Calculated properties

When the Al 2p3/2 XPS peak of tetragonal aluminum thiophosphate (space group P-42c, No. 112) is calculated with HSE06, the binding energy with respect to the top of the valence band is 72.83 eV.
We ran r2SCAN+U on the B 1s XPS peak of calcite-type iron borate and found that its binding energy with respect to the top of the valence band is 189.18 eV.
When the In 3d5/2 core level of InAl7N8 (space group Cm) is calculated with HSE06, the binding energy with respect to the top of the valence band is 439.53 eV.
We ran r2SCAN on the O 1s core level of GeSi7O16 (space group P3121) (reference: IrO2, in space group 136) and found that its binding energy with respect to the top of the valence band is 529.38 eV, its core-level shift (CLS) is -0.62 eV, its core-level shift in the initial-state approximation is -3.90 eV and its core-hole screening contribution to the binding energy shift is 3.28 eV.
When the C 1s XPS peak of rhombohedral β-copper(I) thiocyanate (reference: graphite, in space group 194) is calculated with r2SCAN, the binding energy with respect to the top of the valence band is 285.78 eV, the core-level shift (CLS) is 1.38 eV, the core-level shift in the initial-state approximation is 0.98 eV and the core-hole screening contribution to the binding energy shift is 0.39 eV.
We ran HSE06 on the Ba 3d5/2 core level of Ba3SiO5 (space group I4/mcm) and found that its binding energy with respect to the top of the valence band is 774.08 eV.
We ran HSE06 on the Ge 3d5/2 core level of GeSe2 (space group Fdd2) and found that its binding energy with respect to the top of the valence band is 29.21 eV.
When the O 1s core level of SrAg2P4O12 (space group P4/nbm) is calculated with HSE06, the binding energy with respect to the top of the valence band is 529.44 eV.
We ran HSE06 on the O 1s XPS peak of alpha-molybdenum(VI) oxide (space group Pnma, No. 62) and found that its binding energy with respect to the top of the valence band is 526.96 eV.
When the Cu 2p XPS peak of tetragonal AgCu2AsS4 (space group I-42m, No. 121) (reference: copper, in space group 225) is calculated with r2SCAN, the binding energy with respect to the top of the valence band is 932.33 eV, the core-level shift (CLS) is -0.37 eV, the core-level shift in the initial-state approximation is -1.04 eV and the core-hole screening contribution to the binding energy shift is 0.67 eV.
We ran r2SCAN on the Hg 4f core level of Cu2HgSiS4 (space group Pmn21) (reference: mercury, in space group 166) and found that its binding energy with respect to the top of the valence band is 100.22 eV, its core-level shift (CLS) is 0.32 eV, its core-level shift in the initial-state approximation is -0.23 eV and its core-hole screening contribution to the binding energy shift is 0.55 eV.
When the Zr 3d XPS peak of orthorhombic zirconium triselenide (space group Cmcm, No. 63) (reference: zirconium, in space group 194) is calculated with r2SCAN, the binding energy with respect to the top of the valence band is 180.04 eV, the core-level shift (CLS) is 1.24 eV, the core-level shift in the initial-state approximation is 0.58 eV and the core-hole screening contribution to the binding energy shift is 0.66 eV.
When the Ge 3d core level of Hf3GeO8 (space group I-42m) (reference: germanium, in space group 227) is calculated with r2SCAN, the binding energy with respect to the top of the valence band is 28.66 eV, the core-level shift (CLS) is -0.70 eV, the core-level shift in the initial-state approximation is -1.68 eV and the core-hole screening contribution to the binding energy shift is 0.98 eV.
When the Al 2p core level of InAl3As4 (space group P-43m) (reference: aluminium, in space group 225) is calculated with r2SCAN, the binding energy with respect to the top of the valence band is 72.80 eV, the core-level shift (CLS) is 0.10 eV, the core-level shift in the initial-state approximation is -0.52 eV and the core-hole screening contribution to the binding energy shift is 0.62 eV.
When the Ca 2p3/2 XPS peak of cubic tetracalcium trialuminate (space group I-43m, No. 217) is calculated with HSE06, the binding energy with respect to the top of the valence band is 342.84 eV.
We ran HSE06 on the Al 2p3/2 core level of Al8SbAs7 (space group F-43m) and found that its binding energy with respect to the top of the valence band is 72.80 eV.